SrMg (space group Pm-3m, #221) was studied in DFT-PBEsol, where its total EPC strength λ equals 0.307 and its electron mean free path λ (300 K) equals 8.248 nm.

LiBa<sub>2</sub>RuO<sub>6</sub> (space group Fm-3m, #225) was studied in DFT-r2SCAN (remark: doubtful), where its total EPC strength λ equals 0.227 and its electron mean free path λ (300 K) equals 4.829 nm.